Compound & Symmetry & Method & Result \\
\hline
hexagonal LaCl$_3$ & - & PET-OMAD-S (machine-learned potential) & frequency of the lowest Γ-point optical mode (negative values denote imaginary frequencies) 62.51 cm^-1 \\
sodium lithium iron sulfide (NaLiFe$_2$S$_4$) & P2$_1$ & r2SCAN meta-GGA & largest local moment 3.44 μ_B; magnetization 0.00 T; energy of the lowest non-ferromagnetic order relative to the ferromagnetic state -494 meV per magnetic atom \\
Fe2V3O8 & Cm & r²SCAN+U & largest local moment 3.92 μ_B; magnetization 0.00 T; energy of the lowest non-ferromagnetic order relative to the ferromagnetic state -92 meV per magnetic atom \\
Tc2OsC & P3m1 & r2SCAN meta-GGA & shear modulus of elasticity 243 GPa; E 602 GPa \\